Within Boltzmann equation in r²SCAN, with Ta's mass set to 92.9, AlTaO$_{4}$ (aluminum tantalum oxide) (C2/m) (temperature: 300, mass of: Ta, mass: 92.9) is found to have a mean lattice thermal conductivity at 300 K by the Boltzmann equation in r2SCAN, with one element's mass changed of 18.63 W/(m K), a lattice thermal conductivity in its best direction at 300 K by the Boltzmann equation in r2SCAN, with one element's mass changed of 22.43 W/(m K), a lattice thermal conductivity in its worst direction at 300 K by the Boltzmann equation in r2SCAN, with one element's mass changed of 16.31 W/(m K), a ratio of the best direction's lattice thermal conductivity to the worst's at 300 K by the Boltzmann equation in r2SCAN, with one element's mass changed of 1.38, a mean lattice thermal conductivity with one isotope of each element at 300 K by the Boltzmann equation in r2SCAN, with one element's mass changed of 18.64 W/(m K) and a mean width of the phonons, as a share of their frequency, at 300 K by the Boltzmann equation in r2SCAN, with one element's mass changed of 1.31 %.

B20 GeRu (P2$_{1}$3) was studied in r²SCAN0, where its formation energy equals -0.51 eV per atom.